* cubic Lu2O3: r2SCAN meta-GGA modulus of rigidity 75 GPa, Young's modulus 195 GPa [lab value: shear modulus = 69.31 GPa (Mn2O3 type, polycrystal, 293 K, 96% dense, resonance), Young's modulus = 178 GPa (ceramic)]
* NbVP in P-62m, hexagonal: r2SCAN meta-GGA modulus of rigidity 121 GPa, Young's modulus 309 GPa, Poisson coefficient 0.27, density 6.97 g/cc, bulk modulus under hydrostatic loading 227 GPa, AU 0.14
* C6H16Cu2N2O12 in P-1, triclinic: r²SCAN+rVV10 modulus of rigidity 10.6 GPa, Young's modulus 27.9 GPa, Poisson coefficient 0.31, density 2.19 g/cc, bulk modulus under hydrostatic loading 20.7 GPa, AU 4.3
* C16H10N4 in P-1, triclinic: r²SCAN+rVV10 modulus of rigidity 7.0 GPa, Young's modulus 18.1 GPa, Poisson coefficient 0.30, density 1.55 g/cc, bulk modulus under hydrostatic loading 11.7 GPa, AU 10
* Mg2TiWN4 in I-4m2, tetragonal: r2SCAN meta-GGA modulus of rigidity 189 GPa, Young's modulus 454 GPa
* Zr3TaC4 in Pm-3m, cubic: r2SCAN meta-GGA modulus of rigidity 197 GPa, Young's modulus 470 GPa, Poisson coefficient 0.20, density 8.35 g/cc, bulk modulus under hydrostatic loading 257 GPa, AU 0.01
* Hf2ZrNi4As4 in Pm, monoclinic: r2SCAN meta-GGA modulus of rigidity 68.6 GPa, Young's modulus 178 GPa, Poisson coefficient 0.30, density 9.32 g/cc, bulk modulus under hydrostatic loading 146 GPa, AU 0.10
* Eu2PdSi3 in P6/mmm, hexagonal: r2SCAN meta-GGA modulus of rigidity 52.3 GPa, Young's modulus 128 GPa, Poisson coefficient 0.22, density 6.40 g/cc, bulk modulus under hydrostatic loading 72.0 GPa, AU 0.44